Calculated properties

* monoclinic yttrium magnesium rhodium silicide YMgRhSi2 (C2/m, monoclinic): r2SCAN field gradient Vzz (Rh) 4.75 ×10²¹ V/m², field gradient's asymmetry (Rh) 0.97
* ZrPd8Zn2 (C2/m): r2SCAN field gradient Vzz (Zr) -0.55 ×10²¹ V/m², field gradient's asymmetry (Zr) 0.63, quadrupole coupling size (Zr) 2.35 MHz, highest NQR line (Zr) 0.662 MHz, field gradient Vzz (Zn) -1.90 ×10²¹ V/m², field gradient's asymmetry (Zn) 0.23
* monoclinic palladium silver germanide Pd6Ag3Ge (P2_1/m, monoclinic): r2SCAN field gradient Vzz (Ge) -3.84 ×10²¹ V/m², field gradient's asymmetry (Ge) 0.97, quadrupole coupling size (Ge) 18.2 MHz, highest NQR line (Ge) 2.79 MHz
* triclinic C12H14N2NiO8 (P-1, triclinic): r2SCAN+rVV10 field gradient Vzz (Ni) 4.48 ×10²¹ V/m², field gradient's asymmetry (Ni) 0.42, quadrupole coupling size (Ni) 17.6 MHz, highest NQR line (Ni) 9.03 MHz
* trigonal Si2Te3 (P-31m, trigonal): r2SCAN+rVV10 field gradient Vzz (Te) 30.3 ×10²¹ V/m², field gradient's asymmetry (Te) 0.08
* monoclinic barium zirconium sulfide Ba2Zr3S8 (C2/m, monoclinic): r2SCAN+rVV10 field gradient Vzz (Ba) -10.5 ×10²¹ V/m², field gradient's asymmetry (Ba) 0.13, quadrupole coupling size (Ba) 60.1 MHz, highest NQR line (Ba) 30.1 MHz
* Y4O(NO3)(OH)9 (P21): r2SCAN field gradient Vzz (N) -0.34 ×10²¹ V/m², field gradient's asymmetry (N) 0.91, quadrupole coupling size (N) 0.167 MHz, highest NQR line (N) 0.163 MHz
* Nb2Co2AlBi (I-42d): r2SCAN field gradient Vzz (Bi) 9.53 ×10²¹ V/m², field gradient's asymmetry (Bi) 0.00, quadrupole coupling size (Bi) 97.3 MHz, highest NQR line (Bi) 16.2 MHz
* monoclinic CsUO3F (P2_1/m, monoclinic): r2SCAN field gradient Vzz (Cs) -10.5 ×10²¹ V/m², field gradient's asymmetry (Cs) 0.60, quadrupole coupling size (Cs) 0.868 MHz, highest NQR line (Cs) 0.179 MHz, field gradient Vzz (U) -61.7 ×10²¹ V/m², field gradient's asymmetry (U) 0.72
* orthorhombic YMg14Fe intermetallic (Amm2, orthorhombic): r2SCAN field gradient Vzz (Y) 4.08 ×10²¹ V/m², field gradient's asymmetry (Y) 0.94
* trigonal CaAgAu2Zn2 intermetallic (P-3m1, trigonal): r2SCAN field gradient Vzz (Ca) -0.91 ×10²¹ V/m², field gradient's asymmetry (Ca) 0.00, quadrupole coupling size (Ca) 0.895 MHz, highest NQR line (Ca) 0.192 MHz, field gradient Vzz (Ag) 3.23 ×10²¹ V/m², field gradient's asymmetry (Ag) 0.00
* tetragonal strontium zirconium fluoride Sr2ZrF8 (I-42m, tetragonal): r2SCAN field gradient Vzz (Sr) 4.43 ×10²¹ V/m², field gradient's asymmetry (Sr) 0.03, quadrupole coupling size (Sr) 32.7 MHz, highest NQR line (Sr) 5.45 MHz, field gradient Vzz (Zr) 8.79 ×10²¹ V/m², field gradient's asymmetry (Zr) 0.00
* tetragonal lanthanum manganese iron silicide La2Mn3FeSi4 (P-4m2, tetragonal): r2SCAN field gradient Vzz (La) 1.88 ×10²¹ V/m², field gradient's asymmetry (La) 0.48, quadrupole coupling size (La) 9.35 MHz, highest NQR line (La) 1.95 MHz, field gradient Vzz (Fe) 0.36 ×10²¹ V/m², field gradient's asymmetry (Fe) 0.00
* tetragonal BaSn4 intermetallic (I4/mmm, tetragonal): r2SCAN field gradient Vzz (Ba) -5.96 ×10²¹ V/m², field gradient's asymmetry (Ba) 0.00, quadrupole coupling size (Ba) 34.0 MHz, highest NQR line (Ba) 17.0 MHz
* monoclinic titanium tantalum carbide TiTaC (C2/m, monoclinic): r2SCAN field gradient Vzz (Ti) 1.52 ×10²¹ V/m², field gradient's asymmetry (Ti) 0.06, quadrupole coupling size (Ti) 9.09 MHz, highest NQR line (Ti) 1.95 MHz, field gradient Vzz (Ta) 10.3 ×10²¹ V/m², field gradient's asymmetry (Ta) 0.36
* orthorhombic cesium cadmium zinc fluoride CsCdZnF6 (Imma, orthorhombic): r2SCAN field gradient Vzz (Cs) -1.46 ×10²¹ V/m², field gradient's asymmetry (Cs) 0.62, quadrupole coupling size (Cs) 0.121 MHz, highest NQR line (Cs) 0.025 MHz, field gradient Vzz (Cd) 4.86 ×10²¹ V/m², field gradient's asymmetry (Cd) 0.09
* trigonal BaTaAsO6 (P312, trigonal): r2SCAN field gradient Vzz (Ba) -11.2 ×10²¹ V/m², field gradient's asymmetry (Ba) 0.00, quadrupole coupling size (Ba) 63.7 MHz, highest NQR line (Ba) 31.8 MHz, field gradient Vzz (Ta) 14.9 ×10²¹ V/m², field gradient's asymmetry (Ta) 0.00
* triclinic C7H19CoN12 (P-1, triclinic): r2SCAN+rVV10 field gradient Vzz (Co) 2.28 ×10²¹ V/m², field gradient's asymmetry (Co) 0.87, quadrupole coupling size (Co) 23.1 MHz, highest NQR line (Co) 4.55 MHz
* hexagonal HoHS (P-6m2, hexagonal): r2SCAN field gradient Vzz (H) -0.58 ×10²¹ V/m², field gradient's asymmetry (H) 0.00, quadrupole coupling size (H) 0.040 MHz, highest NQR line (H) 0.030 MHz, field gradient Vzz (S) 1.68 ×10²¹ V/m², field gradient's asymmetry (S) 0.00
* cubic erbium rhodium boride ErRh3B (Pm-3m, cubic): r2SCAN field gradient Vzz (Er) 0.00 ×10²¹ V/m², field gradient Vzz (Rh) -3.80 ×10²¹ V/m², field gradient's asymmetry (Rh) 0.00, field gradient Vzz (B) 0.00 ×10²¹ V/m²
* tetragonal potassium beryllium chloride K3BeCl5 (I4/mcm, tetragonal): r2SCAN+rVV10 field gradient Vzz (Be) -0.031 ×10²¹ V/m², field gradient's asymmetry (Be) 0.00, quadrupole coupling size (Be) 0.040 MHz, highest NQR line (Be) 0.020 MHz
* tetragonal yttrium chromium oxide YCrO4 (I4_122, tetragonal): r2SCAN+U field gradient Vzz (Y) 2.57 ×10²¹ V/m², field gradient's asymmetry (Y) 0.62, field gradient Vzz (Cr) 10.6 ×10²¹ V/m², field gradient's asymmetry (Cr) 0.30, quadrupole coupling size (Cr) 38.6 MHz, highest NQR line (Cr) 19.6 MHz
* tetragonal Mg2ZnGa intermetallic (P4/mmm, tetragonal): r2SCAN field gradient Vzz (Mg) 0.17 ×10²¹ V/m², field gradient's asymmetry (Mg) 0.33, quadrupole coupling size (Mg) 0.834 MHz, highest NQR line (Mg) 0.245 MHz, field gradient Vzz (Zn) -0.65 ×10²¹ V/m², field gradient's asymmetry (Zn) 0.00
* orthorhombic Ir6ZnGa5 intermetallic (Cmmm, orthorhombic): r2SCAN field gradient Vzz (Zn) 0.13 ×10²¹ V/m², field gradient's asymmetry (Zn) 0.28, quadrupole coupling size (Zn) 0.374 MHz, highest NQR line (Zn) 0.110 MHz